Simulation summary

[DFT-PBEsol] CuPdNi2 (space group P2/m): density of states within about 0.4 eV of the Fermi level = 1.347 states/eV per atom, spin polarisation near the Fermi level = -47.12 %, highest zone-centre vibration of the computed cell = 313.2 cm⁻¹, largest spin moment on one atom = 0.614 μB, energy of mixing from PdNi and CuNi in the R-3m structure = 1.497 meV/atom
[r²SCAN+SOC] Ni4IrPt4 (space group I4/mmm): magnetic anisotropy constant = 9.48 MJ/m³, magnetic anisotropy energy = 1.4 meV per magnetic atom, magnetic anisotropy field = 39 T, magnetic hardness parameter = 5.63, bound on the energy product = 75 kJ/m³, spin magnetisation = 0.61 T
[DFT-r2SCAN] Ba3Pd2Sn7 (space group Cmmm): electrons per atom (filled shells, Ba 5p) = 6.0, band centre from the Fermi level (filled shells, Ba 5p) = -13.52 eV, electrons per atom (filled shells, Pd 4d) = 9.4, band centre from the Fermi level (filled shells, Pd 4d) = -3.21 eV, electrons per atom (filled shells, Sn 5s) = 1.6, band centre from the Fermi level (filled shells, Sn 5s) = -6.99 eV
[DFT-PBEsol] AuCu2Sn3 (space group P6_3/mmc): volume = 19.6 Å³/atom
[DFT-r2SCAN] Ta5Ge3 (space group I4/mcm): rms displacement along one axis at 0 K (Ta) = 0.028 Å, rms displacement along one axis at 0 K (Ge) = 0.034 Å
[DFT-r2SCAN] SrPd(PO4)2 (space group P-3): nearest neighbours (P–O) = 1.51 Å, nearest neighbours (Pd–O) = 1.98 Å, nearest neighbours (Sr–O) = 2.78 Å
[LAK] TiAl3-type TaPd3: net moment = 0.00 μB/atom
[DFT-r2SCAN] Cu2GeSeS2 (space group Imm2): shear modulus = 34.0 GPa, Young's modulus = 88.7 GPa, Poisson ratio = 0.31, density = 4.91 g/cm³, hydrostatic bulk modulus = 76.5 GPa, universal anisotropy index = 0.77
[r²SCAN+rVV10] CaLaTe2 (space group P4/mmm): colour CIELAB (L*) = 41, colour CIELAB (a*) = 2, colour CIELAB (b*) = -16, colour CIELAB (C*) = 16
[DFT-r2SCAN] Gd6IrO12 (space group R-3): electron density of states mass = 11 m_e, effective density of conduction states at 300 K = 9.1e+20 per cm³, distance to the next conduction band of its spin = 0.01 eV, hole mass = 4.7 m_e, hole density of states mass = 12 m_e, effective density of valence states at 300 K = 1e+21 per cm³
[DFT-HSE06] Li5SbO5 (space group C2/m): electronic permittivity = 2.96, refractive index = 1.72, birefringence = 0.034, reflectance below the gap = 0.070, electronic polarisability = 10.0 Å³ per formula unit
[DD-RSH-CAM with spin-orbit coupling] Al2Ti2GeO9 (space group C2/c): calculated band gap = 5.26 eV